With OFR2, we obtain for HfMnAu6 in C2/m a net moment of 4.37 μB/formula unit.

Calculations on RuSrTeO<sub>6</sub> in #149 with PBEsol (remark: other calculations of this phase find no net moment) yield a magnetic moment of 2.00 μB per formula unit.

Calculations on VNbS4 in P21/c with r2SCAN (remark: another spin order may be lower) yield a total spin moment per formula unit of 2.0 μB.

Calculations on Bi<sub>4</sub>AuRh in #8 with r2SCAN yield a total magnetic moment of 0.00 μB per formula unit.

With r2SCAN, we obtain for HfPbO<sub>3</sub> in #62 a total spin moment of 0.00 μB per formula unit.

With r2SCAN, we obtain for ZnNi<sub>6</sub>Sb in #187 (remark: the magnetic order is undecided) a net moment per formula unit of 0.00 μB.

With r2SCAN, we obtain for CoMoMg in #99 (remark: the magnetic order is undecided) a total spin moment of 1.42 μB/formula unit.

Calculations on CsCl-type LuPd in Pm-3m with PBE yield a total spin moment of 0.00 μB per formula unit.